formula; space group; system; method; result
tetragonal Ta₃NbSe₂; P4mm, No. 99; -; r2SCAN+rVV10; states at Fermi level with spin-orbit coupling 0.58 per eV per atom
orthorhombic SiSe; Cmc2₁, No. 36; temperature: 600 K; r2SCAN+rVV10; "lattice thermal conductivity (a) 7.5 W/(m K); lattice thermal conductivity (b) 0.62 W/(m K); lattice thermal conductivity (c) 6.0 W/(m K)"